First-principles data

We ran DFT-r2SCAN on BaMgAu2Al (I-4m2) and found that its electronic density of states N(EF) with SO coupling is 0.45 per eV per atom. When the (110) surface of Sr2GeN2 (P42/mbc) (ending in Ge over Sr) is calculated with DFT-r2SCAN, the mean tensile surface stress (τ11 + τ22)/2 is 1.3 N/m. We ran r2SCAN+rVV10 on Pa1 S6 Tl5 (#12) and found that its L* is 60, its color coordinate a* is 4, its CIELAB b* is -6 and its chroma C* is 7. When Hf1 Pt6 Ti1 (#123) is calculated with DFT-r2SCAN, the bulk modulus B is 255 GPa.